[r2SCAN with HSE06 band edges] orthorhombic Ga4CaBaO8 (Imm2), substitutional K on the Ba site (K_Ba), at the allowed chemical potentials that minimize its formation energy (remark: further charges may be stable): defect formation energy of the 0 charge state for EF at the valence band edge = 1.42 eV, defect formation energy of the -1 charge state for EF at the valence band edge = 2.78 eV
[r2SCAN with HSE06 band edges] cubic Sc4C3 (I-43d), substitutional Al on the C site (Al_C), at the allowed chemical potentials that minimize its formation energy: defect formation energy of the +2 charge state for EF at the valence band edge = 4.81 eV, defect formation energy of the 0 charge state for EF at the valence band edge = 4.55 eV, defect formation energy of the -1 charge state for EF at the valence band edge = 4.67 eV
[r2SCAN+rVV10 with HSE06 band edges] rhombohedral bismuth triiodide (R-3), substitutional Ni on the Bi site (Ni_Bi), reservoirs: phases into which the host would decompose: defect formation energy of the +1 charge state for EF at the valence band edge = 1.63 eV, defect formation energy of the 0 charge state for EF at the valence band edge = 2.01 eV, defect formation energy of the -1 charge state for EF at the valence band edge = 2.66 eV, defect formation energy of the -2 charge state for EF at the valence band edge = 5.27 eV, defect formation energy of the -3 charge state for EF at the valence band edge = 8.12 eV
[r2SCAN+rVV10 with HSE06 band edges] monoclinic In6Se7 (P2_1/m), substitutional P on the Se site (P_Se), Wyckoff 2e, fractional coordinates (0.24, 0.25, 0.23), defect formation energy minimized over allowed chemical potentials: defect formation energy of the +1 charge state for EF at the valence band edge = 1.51 eV, defect formation energy of the 0 charge state for EF at the valence band edge = 0.75 eV, defect formation energy of the -1 charge state for EF at the valence band edge = 0.76 eV
[r2SCAN with HSE06 band edges] orthorhombic BeZn2O3 (Imm2), interstitial O (O_i), at the allowed chemical potentials that minimize its formation energy: defect formation energy of the +1 charge state for EF at the valence band edge = 1.84 eV, defect formation energy of the 0 charge state for EF at the valence band edge = 2.53 eV, defect formation energy of the -1 charge state for EF at the valence band edge = 5.10 eV, defect formation energy of the -2 charge state for EF at the valence band edge = 8.43 eV
[r2SCAN with HSE06 band edges] zinc-blende ZnS (F-43m), substitutional N on the S site (N_S), at the allowed chemical potentials that minimize its formation energy (remark: further charges may be stable): defect formation energy of the +2 charge state for EF at the valence band edge = 3.09 eV, defect formation energy of the +1 charge state for EF at the valence band edge = 3.12 eV, defect formation energy of the -1 charge state for EF at the valence band edge = 3.25 eV
[r2SCAN+rVV10 with HSE06 band edges] monoclinic CaB5O8(OH)·H2O (P2_1/c), substitutional Be on the B site (Be_B), Wyckoff 4e, fractional coordinates (0.09, 0.15, 0.55), defect formation energy minimized over allowed chemical potentials (remark: further charges may be stable): defect formation energy of the 0 charge state for EF at the valence band edge = 2.78 eV, defect formation energy of the -1 charge state for EF at the valence band edge = 4.09 eV
[r2SCAN with HSE06 band edges] monoclinic ZnCa5O6 (C2/m), interstitial O (O_i), at the allowed chemical potentials that minimize its formation energy: defect formation energy of the +2 charge state for EF at the valence band edge = 1.81 eV, defect formation energy of the 0 charge state for EF at the valence band edge = 1.87 eV, defect formation energy of the -1 charge state for EF at the valence band edge = 4.92 eV, defect formation energy of the -2 charge state for EF at the valence band edge = 8.12 eV
[r2SCAN with HSE06 band edges] cubic Al3GaP4 (P-43m), vacancy on the Al sublattice (V_Al), at the allowed chemical potentials that minimize its formation energy (remark: further charges may be stable): defect formation energy of the +3 charge state for EF at the valence band edge = 1.23 eV, defect formation energy of the +2 charge state for EF at the valence band edge = 2.06 eV, defect formation energy of the +1 charge state for EF at the valence band edge = 2.74 eV, defect formation energy of the 0 charge state for EF at the valence band edge = 3.95 eV, defect formation energy of the -1 charge state for EF at the valence band edge = 4.87 eV, defect formation energy of the -2 charge state for EF at the valence band edge = 6.23 eV
[r2SCAN with HSE06 band edges] brookite (titanium dioxide), substitutional Pm on the Ti site (Pm_Ti), at the allowed chemical potentials that minimize its formation energy: defect formation energy of the +2 charge state for EF at the valence band edge = 2.39 eV, defect formation energy of the -1 charge state for EF at the valence band edge = 4.35 eV
[r2SCAN with HSE06 band edges] Sr2RhTaO6 (I4/m), F on O's site, site 8h at 0.22 0.29 0, in the growth that favours it most (remark: further charges may be stable): defect formation energy of the +1 charge state for EF at the valence band edge = -0.03 eV, defect formation energy of the 0 charge state for EF at the valence band edge = 2.22 eV
[r2SCAN with HSE06 band edges] 2H-copper scandium oxide (P6_3/mmc), antisite Sc on the Cu sublattice (Sc_Cu), at the allowed chemical potentials that minimize its formation energy (remark: further charges may be stable): defect formation energy of the +2 charge state for EF at the valence band edge = 1.56 eV, defect formation energy of the +1 charge state for EF at the valence band edge = 3.59 eV, defect formation energy of the 0 charge state for EF at the valence band edge = 6.08 eV, defect formation energy of the -1 charge state for EF at the valence band edge = 8.82 eV, defect formation energy of the -2 charge state for EF at the valence band edge = 11.64 eV, defect formation energy of the -3 charge state for EF at the valence band edge = 14.74 eV
[r2SCAN+rVV10 with HSE06 band edges] monoclinic CdCu2GeTeSe3 (Cm), vacancy on the Se sublattice (V_Se), 4b site (0.35, 0.27, 0.22), under growth conditions most favorable to the defect (remark: further charges may be stable): defect formation energy of the 0 charge state for EF at the valence band edge = 1.71 eV
[r2SCAN with HSE06 band edges] monoclinic Al2SrGeO6 (C2/c), substitutional Ga on the Ge site (Ga_Ge), at the allowed chemical potentials that minimize its formation energy (remark: further charges may be stable): defect formation energy of the 0 charge state for EF at the valence band edge = 1.74 eV, defect formation energy of the -1 charge state for EF at the valence band edge = 3.78 eV
[r2SCAN with HSE06 band edges] Ba3Ti2O7 (Fmm2), Al on Ti's site, in the growth that favours it most: defect formation energy of the +2 charge state for EF at the valence band edge = 0.38 eV, defect formation energy of the -1 charge state for EF at the valence band edge = 2.30 eV
[r2SCAN+rVV10 with HSE06 band edges] hexagonal Sr3Ba3Sb2N2 (P6_3/mmc), substitutional O on the Sb site (O_Sb), lattice site 2a (0 0 0), growth environment most favourable for its incorporation (remark: further charges may be stable): defect formation energy of the +1 charge state for EF at the valence band edge = 1.42 eV, defect formation energy of the 0 charge state for EF at the valence band edge = 2.25 eV, defect formation energy of the -1 charge state for EF at the valence band edge = 3.79 eV
[r2SCAN+rVV10 with HSE06 band edges] monoclinic Ga2InAs3 (Cc), H interstitial (H_i), at the allowed chemical potentials that minimize its formation energy: defect formation energy of the +1 charge state for EF at the valence band edge = 1.33 eV, defect formation energy of the -1 charge state for EF at the valence band edge = 2.91 eV
[r2SCAN with HSE06 band edges] Ruddlesden-Popper ZrBa2O4 (I4/mmm), interstitial Zr (Zr_i), at the allowed chemical potentials that minimize its formation energy (remark: further charges may be stable): defect formation energy of the +4 charge state for EF at the valence band edge = -9.35 eV, defect formation energy of the +3 charge state for EF at the valence band edge = -5.42 eV
[r2SCAN+rVV10 with HSE06 band edges] monoclinic C6H3Cl2OTl (P2_1/c), substitutional N on the O site (N_O), reservoirs: phases into which the host would decompose: defect formation energy of the 0 charge state for EF at the valence band edge = 2.47 eV, defect formation energy of the -1 charge state for EF at the valence band edge = 4.33 eV
[r2SCAN with HSE06 band edges] monoclinic Sr5Ge2N6 (C2/c), substitutional Sm on the Sr site (Sm_Sr), 8f site at (0.16, 0.41, 0.72), in equilibrium with the host's decomposition products: defect formation energy of the +1 charge state for EF at the valence band edge = -0.97 eV, defect formation energy of the 0 charge state for EF at the valence band edge = 1.53 eV
[r2SCAN with HSE06 band edges] Dy2O3 (P-3m1), Pm on Dy's site, in the growth that favours it most (remark: further charges may be stable): defect formation energy of the 0 charge state for EF at the valence band edge = 0.21 eV
[r2SCAN with HSE06 band edges] monoclinic Cd2Si2AsP3 (C2), vacancy on the P sublattice (V_P), 4c site (0.25, 0.24, 0.3), most favorable growth conditions for this defect (remark: further charges may be stable): defect formation energy of the -3 charge state for EF at the valence band edge = 7.66 eV
[r2SCAN+rVV10 with HSE06 band edges] monoclinic SnZnSbAs (Cc), substitutional O on the As site (O_As), at the allowed chemical potentials that minimize its formation energy: defect formation energy of the +1 charge state for EF at the valence band edge = 1.90 eV, defect formation energy of the 0 charge state for EF at the valence band edge = 1.99 eV, defect formation energy of the -1 charge state for EF at the valence band edge = 2.08 eV
[r2SCAN+rVV10 with HSE06 band edges] rhombohedral ScSiSe3 (R-3), substitutional P on the Se site (P_Se), at the allowed chemical potentials that minimize its formation energy: defect formation energy of the +1 charge state for EF at the valence band edge = 0.97 eV, defect formation energy of the 0 charge state for EF at the valence band edge = 1.73 eV, defect formation energy of the -1 charge state for EF at the valence band edge = 2.73 eV